Ti2WO6 in C2/m | r²SCAN+U | field gradient Vzz (Ti): 1.41 ×10²¹ V/m² | field gradient's asymmetry (Ti): 0.55 | quadrupole coupling size (Ti): 8.42 MHz | highest NQR line (Ti): 1.75 MHz | field gradient Vzz (W): -18.3 ×10²¹ V/m² | field gradient's asymmetry (W): 0.69